Simulation summary

According to r²SCAN+U, HgPu2F7 in P-1 has a magnetic moment of 9.0 μB per formula unit.
According to r²SCAN0, lead iron tantalate in Fm-3m, No. 225 (remark: another spin order may be lower) has a total magnetic moment per formula unit of 5.0 μB.